First-principles data

In2Te3 (Imm2)
functional: r2SCAN+rVV10
vibrational Helmholtz free energy at 50 K: 17 meV atom⁻¹
vibrational Helmholtz free energy at 100 K: 8 meV atom⁻¹
vibrational Helmholtz free energy at 200 K: -24 meV atom⁻¹
vibrational Helmholtz free energy at 298 K: -68 meV atom⁻¹
vibrational Helmholtz free energy at 600 K: -246 meV atom⁻¹
vibrational Helmholtz free energy at 1000 K: -543 meV atom⁻¹

BaAgP (P63/mmc)
functional: r2SCAN+rVV10
vibrational Helmholtz free energy at 50 K: 23 meV atom⁻¹
vibrational Helmholtz free energy at 100 K: 18 meV atom⁻¹
vibrational Helmholtz free energy at 200 K: -8 meV atom⁻¹
vibrational Helmholtz free energy at 298 K: -44 meV atom⁻¹
vibrational Helmholtz free energy at 600 K: -200 meV atom⁻¹
vibrational Helmholtz free energy at 1000 K: -466 meV atom⁻¹